Calculated properties

- Br3ClH3I2Li3 [Cm, monoclinic], (001) in-plane biaxial strain of -0.5%: MACE-MPA-0+D3(BJ) (machine-learned potential) energy relative to the unstrained cell 0.117 meV/atom, mean in-plane stress, positive in tension -0.154 GPa
- Mg6NiPd4Pt [I4/mmm, tetragonal], uniaxial [001] strain of -1.6%: MACE-MPA-0 (machine-learned potential) (remark: doubtful: it relaxed to a cell whose proportions differ from the given one's by over 8%) energy relative to the unstrained cell 0.532 meV/atom, uniaxial stress, positive in tension -0.717 GPa
- HfS [I41md], -3% biaxial strain in the (001) plane, other dimensions held: hybrid DFT (HSE06) energy relative to the unstrained cell 41.95 meV/atom, mean in-plane stress, positive in tension -14.12 GPa
- Mo2Si2V [P4/mbm, tetragonal], (001) in-plane biaxial strain of +2.4%: PET-MAD-S 1.6 (machine-learned potential) energy relative to the unstrained cell 14.06 meV/atom, mean in-plane stress, positive in tension 6.488 GPa
- CaGe2Rh3 [P6/mmm, hexagonal], uniaxial [0001] strain of -1%: HISS energy relative to the unstrained cell 1.057 meV/atom, uniaxial stress, positive in tension -2.187 GPa
- O6Ru2Sr [P-31m, trigonal], +0.75% [1-100]/[0001] shear strain: DFT (r2SCAN) energy relative to the unstrained cell 0.093 meV/atom, shear stress 0.290 GPa
- C4CdHgN4S4 [I-4, tetragonal], uniaxial [100] strain of -3%: DFT (PBEsol) energy relative to the unstrained cell 0.907 meV/atom, uniaxial stress, positive in tension -0.411 GPa
- epsilon1-copper germanide, (010) in-plane biaxial strain of +2%: PET-OMAD-S (machine-learned potential) energy relative to the unstrained cell 4.944 meV/atom, mean in-plane stress, positive in tension 3.210 GPa